Calculated properties

Au3Hf in contact with amorphous ZrO2 was studied in r²SCAN (remark: a learned potential made the glass; this method failed a lab check: effective work function on HfO₂), where its effective work function (EWF) equals 4.08 eV. Within HSE, HfVSn (space group I4/mmm) is found to have a lowest Γ-point phonon frequency excluding acoustic modes (imaginary reported as negative) of 77.16 cm-1.